Simulation summary

orthorhombic mercury zinc oxide HgZn2O3 (Fdd2); HSE; theoretical direct band gap: 0.89 eV; theoretical band gap with SOC: 0.85 eV; theoretical lowest direct energy gap with spin–orbit effects: 0.85 eV
monoclinic aluminum tantalum tungsten oxide AlTaW2O8 (P2/c); r2SCAN+U; theoretical direct band gap: 1.82 eV; theoretical band gap with SOC: 1.74 eV
cuprorivaite (CaCuSi4O10); HSE; theoretical direct band gap: 5.36 eV
KSr2NpBr8 (P2/m); HSE; theoretical direct band gap: 3.79 eV
monoclinic Tl3OsBr2Cl6 (C2/m); r2SCAN+rVV10; theoretical direct band gap: 0.36 eV; theoretical band gap with SOC: 0.22 eV
orthorhombic strontium chromium tantalum oxide Sr4CrTaO8 (Cmmm); HSE; theoretical direct band gap: 4.35 eV; theoretical band gap with SOC: 4.28 eV
tetragonal potassium indium selenide K3In5Se8 (P422); r2SCAN+rVV10; theoretical direct band gap: 2.09 eV
Ca5As8 (C2/m); HSE; theoretical direct band gap: 1.43 eV; theoretical band gap with SOC: 1.13 eV